Calculated properties

Compound; Symmetry; Functional; Result
LiV3S6; P-1; DFT (r2SCAN); unit cell volume (Z = 1) 179.4 Å³
CsMgAuS2; Cmme; MACE-MPA-0 (machine-learned potential); "conventional cell volume (Z = 4) 583.9 Å³; volume per atom 29.19 Å³"
NbWSeS3; Cm; GFN1-xTB (tight binding); "conventional cell volume 401.0 Å³; number of atoms in the cell 24"
Ca₂IrO₄; I4/mmm; DFT (LDA); "cell volume 172.6 Å³; number of atoms in the cell 14"
Al2GeO5; Pnnm; DFT (r2SCAN); unit cell volume (32 atoms) 361.6 Å³
HfNi₂Si₂; P4/nmm; DFT (r2SCAN); "unit cell volume 132.9 Å³; number of atoms in the cell 10"
TiAl; Cmcm; DFT (PBEsol); volume of the unit cell (Z = 4) 128.8 Å³
Al₂LaO₆Y; I4̄2m; SevenNet-0 (machine-learned potential); volume of the conventional unit cell (Z = 2) 215.0 Å³
Al₄RhRu₃; I4/mmm; r2SCAN+D3(BJ); conventional cell volume (16 atoms) 208.7 Å³
B₃NaO₅; P2₁/c; r2SCAN+D4; cell volume V (Z = 12) 1177 Å³
C₅GeSn₂; P3m1; DFT (r2SCAN); cell volume (8 atoms) 101.2 Å³
Ge5Sn; P-3m1; PET-OMAD-S (machine-learned potential); "volume of the conventional unit cell 296.3 Å³; number of atoms in the cell 12"